{"compound": "stibnite Sb2S3", "space_group": "Pnma", "method": "revPBE+D3", "longitudinal speed of sound [km/s]": 3.81, "transverse speed of sound [km/s]": 2.21, "Debye temperature [K]": 255, "experiment": "Debye temperature 310 K (orthorhombic)"}